First-principles data

| Compound | Space group | Theory | Mean Bader basin volume (Cu) [Å³] | Mean Bader basin volume (Au) [Å³] | Mean Bader basin volume (Ga) [Å³] |
|---|---|---|---|---|---|
| GaAu5Cu4 | P4/mmm, tetragonal | DFT (r2SCAN) | 10.9 | 18.6 | 12.6 |